Calculations on B6 Ga4 O15 (R3, #146) with DFT (r2SCAN) yield a mean on-site interatomic force constant (IFC) for Ga of 313 N/m, a mean on-site interatomic force constant (IFC) for B of 622 N/m and a mean on-site interatomic force constant (IFC) for O of 390 N/m.

Calculations on Au1 Ba2 O6 Sc1 (Fm-3m, #225) with DFT (r2SCAN) yield a mean on-site interatomic force constant (IFC) for Ba of 113 N/m, a mean on-site interatomic force constant (IFC) for Au of 707 N/m, a mean on-site interatomic force constant (IFC) for Sc of 203 N/m and a mean on-site interatomic force constant (IFC) for O of 170 N/m.

With r2SCAN+rVV10, we obtain for Ba5 Bi3 F1 (I4/mcm, #140) a mean on-site interatomic force constant (IFC) for Ba of 52 N/m, a mean on-site interatomic force constant (IFC) for Bi of 53 N/m and a mean on-site interatomic force constant (IFC) for F of 52 N/m.

Calculations on La(CO₃)(OH) (P2₁2₁2₁, #19) with DFT (r2SCAN) yield a mean on-site interatomic force constant (IFC) for La of 194 N/m, a mean on-site interatomic force constant (IFC) for H of 263 N/m, a mean on-site interatomic force constant (IFC) for C of 906 N/m and a mean on-site interatomic force constant (IFC) for O of 376 N/m.

With r2SCAN+rVV10, we obtain for Cs2NaTbCl6 (Fm-3m) a mean on-site interatomic force constant (IFC) for Cs of 18 N/m, a mean on-site interatomic force constant (IFC) for Na of 47 N/m, a mean on-site interatomic force constant (IFC) for Tb of 183 N/m and a mean on-site interatomic force constant (IFC) for Cl of 56 N/m.

Calculations on Ir1 Mn3 (P6₃/mmc, #194) with DFT (r2SCAN) yield a mean on-site interatomic force constant (IFC) for Mn of 126 N/m and a mean on-site interatomic force constant (IFC) for Ir of 160 N/m.

With DFT (r2SCAN), we obtain for Bi2 O5 Sr2 (P2₁/c, #14) a mean on-site interatomic force constant (IFC) for Sr of 110 N/m, a mean on-site interatomic force constant (IFC) for Bi of 270 N/m and a mean on-site interatomic force constant (IFC) for O of 131 N/m.

With DFT (r2SCAN), we obtain for Al1 O6 Ru1 Sr1 (P312, #149) a mean on-site interatomic force constant (IFC) for Sr of 79 N/m, a mean on-site interatomic force constant (IFC) for Al of 290 N/m, a mean on-site interatomic force constant (IFC) for Ru of 653 N/m and a mean on-site interatomic force constant (IFC) for O of 219 N/m.

Calculations on MnRhTeO6 (P-31c) with r2SCAN+U yield a mean on-site interatomic force constant (IFC) for Mn of 119 N/m, a mean on-site interatomic force constant (IFC) for Rh of 565 N/m, a mean on-site interatomic force constant (IFC) for Te of 558 N/m and a mean on-site interatomic force constant (IFC) for O of 214 N/m.

Calculations on Dy2 O1 S2 (Pnma, #62) with DFT (r2SCAN) yield a mean on-site interatomic force constant (IFC) for Dy of 171 N/m, a mean on-site interatomic force constant (IFC) for O of 183 N/m and a mean on-site interatomic force constant (IFC) for S of 111 N/m.

Calculations on Ba2 O6 W1 Y1 (P4₂/m, #84) with r2SCAN+U yield a mean on-site interatomic force constant (IFC) for Ba of 85 N/m, a mean on-site interatomic force constant (IFC) for Y of 264 N/m, a mean on-site interatomic force constant (IFC) for W of 526 N/m and a mean on-site interatomic force constant (IFC) for O of 167 N/m.

Calculations on LiNO2·H2O (P21/c) with r2SCAN+rVV10 yield a mean on-site interatomic force constant (IFC) for Li of 67 N/m, a mean on-site interatomic force constant (IFC) for N of 645 N/m, a mean on-site interatomic force constant (IFC) for H of 251 N/m and a mean on-site interatomic force constant (IFC) for O of 427 N/m.